First-principles data

When tetragonal ZrAu2 (#139) is calculated with r2SCAN meta-GGA (remark: elastically unstable), the elastic constant (C11) is 165 GPa, the elastic constant (C12) is 175 GPa, the elastic constant (C13) is 122 GPa, the elastic constant (C33) is 268 GPa, the elastic constant (C44) is 64.0 GPa and the elastic constant (C66) is 102 GPa.